First-principles data

DFT-r2SCAN run on hexagonal Rh3Y in P6_3/mmc finished: Fermi-level DOS projected onto Y 4d orbitals (per eV per Y atom) = 0.29, Fermi-level DOS projected onto Rh 4d orbitals (per eV per Rh atom) = 0.88
r2SCAN+rVV10 run on trigonal BaCl6NaSc in P-31c finished: shortest Sc–Cl distance = 2.49 Å, shortest Na–Cl distance = 2.74 Å, shortest Ba–Cl distance = 3.07 Å
r2SCAN+rVV10 run on bilayer TaRhTe4 (remark: this method failed a lab check: work of separation) finished: work of adhesion (W_ad) = 0.358 J m-2
DFT-r2SCAN run on tetragonal B2BaIrRh in I-4m2 finished: real relative permittivity (n² − k²) at 633 nm = 5.8, Im(ε) at 633 nm = 9.8
r2SCAN with HSE06's shift run on SnO2–ZnO glass (57 mol% SnO2, 43 mol% ZnO) (remark: a learned potential made the glass) finished: index of refraction at 633 nm = 2.084
r2SCAN+rVV10 run on Ag(001)–Al2O3(0001) (corundum type) interface finished: interfacial distance = 2.20 Å
DFT-HSE06 run on orthorhombic FeLaSe3 in Pnma, ferromagnetic (110) planes stacked antiferromagnetically finished: calculated smallest valence-to-conduction band gap at the same k-point = 0.967 eV, maximum spin magnetic moment on a single atom = 3.760 Bohr magnetons
DFT-r2SCAN run on orthorhombic Ca2Rh2Zn in Immm finished: real relative permittivity (n² − k²) at 633 nm = -0.49, Im(ε) at 633 nm = 14
r2SCAN+rVV10 run on C11H22INO2 in P21 finished: b-axis hole mass m_h,b = 3.3 m0, m_h at 6° to the (100) plane normal = 41 m0
DFT-r2SCAN run on tetragonal BiPt2Y5 in I4/mcm finished: shortest Y–Pt distance = 2.94 Å, shortest Y–Bi distance = 3.35 Å
r2SCAN, harmonic run on triclinic Be15Ge15In2N32 in P1 finished: minimum optical phonon frequency at q = 0 (r2SCAN, imaginary given as negative) = 122 cm⁻¹, maximum Γ-point phonon frequency ω_max (r²SCAN, no non-analytic term correction) = 882 cm⁻¹, lowest r2SCAN phonon frequency at zone-boundary points q = G/2 (negative if imaginary) = 84 cm⁻¹, wavenumber of the largest imaginary mode at the r²SCAN level (written as negative, 0 if absent) = 0 cm⁻¹, r²SCAN maximum phonon frequency ω_max = 914 cm⁻¹, average phonon frequency ⟨ω⟩ calculated with r2SCAN = 523 cm⁻¹
MACE-MPA-0 (machine-learned potential) run on rhombohedral CoF6Mn in R-3 (remark: not the ground state; without LO-TO splitting) finished: maximum zone-center phonon frequency (no LO-TO splitting) = 524 cm⁻¹